Calculated properties

| Formula | Symmetry | Theory | Result |
|---|---|---|---|
| HfSi4TiZr4 | P4/m | r²SCAN | orbital-resolved DOS at EF for Hf 5d (eV⁻¹ per Hf atom) 1.00; orbital-resolved DOS at EF for Zr 4d (eV⁻¹ per Zr atom) 0.68; orbital-resolved DOS at EF for Ti 3d (eV⁻¹ per Ti atom) 0.96; orbital-resolved DOS at EF for Si 3p (eV⁻¹ per Si atom) 0.097 |
| CdIn2Se4 | I-42m | derived from AMSET without the carriers' screening of phonons (r2SCAN's bands fitted to HSE06's, with spin-orbit coupling), and from the phonons' Boltzmann equation (r2SCAN+rVV10) | peak p-type ZT at 600 K with the lattice thermal conductivity scaled from 300 K 0.21 |